DFT results

Task: estimate the r2SCAN+rVV10 shifted to the HSE06 gap result for C₃₂H₂₈MnO₁₀ in P1̄.
Answer: refractive index at 589 nm (at 23° from a) 1.66, refractive index at 589 nm (at 26° from b) 1.99 and refractive index at 589 nm (at 30° from c) 2.01

Q: What does r2SCAN+rVV10 give for Cd2SnSiAs4 in I-42m?
A: The nearest neighbours (Si–As) is 2.37 Å, the nearest neighbours (Cd–As) is 2.61 Å and the nearest neighbours (Sn–As) is 2.66 Å.